DFT results

LiNiSn (space group Cmcm); r2SCAN; cell volume V: 193.4 Å³; number of formula units Z: 4
niobium monophosphide (NbP) (space group I41md); PET-OMAD-S (machine-learned potential); cell volume V: 124.6 Å³; number of atoms in the cell: 8
inverse spinel manganese cobaltite (space group Imma); r2SCAN+U; cell volume: 282.8 Å³; number of formula units Z: 4; volume per atom: 10.10 Å³
cesium cadmium tribromide (CsCdBr3) (space group Pnma); r2SCAN+rVV10; volume of the unit cell: 663.2 Å³; number of formula units Z: 4
Ag4OSe (space group P4mm); MACE-MPA-0 (machine-learned potential); cell volume V: 138.6 Å³; number of formula units Z: 1
Sr4PbSe5 (space group I4/mmm); SevenNet-l3i5 (machine-learned potential); cell volume V: 621.5 Å³; number of atoms in the cell: 20
BaZnCdO3 (space group Imm2); MACE-MPA-0 (machine-learned potential); volume of the conventional unit cell: 185.6 Å³; number of atoms in the cell: 12; volume per atom: 15.47 Å³
Y2SeS2 (space group Pnma); HSE06+D3; cell volume: 426.2 Å³; number of formula units Z: 4